At the r²SCAN level, CaYCu4 (space group Imm2) shows a calculated bandgap energy of 0.00 eV.
At the r2SCAN+rVV10 level, Ni3CoSe8 (space group C2/m) shows an area-normalized exfoliation energy of 32.7 meV/Å^2, an exfoliation energy per atom of 118 meV/atom, an exfoliation energy E_exf with the layer frozen at its bulk geometry of 40.1 meV/Å^2, a Fermi-level DOS of the isolated layer of 0.20 per eV per atom and a work function of the layer of 5.48 eV.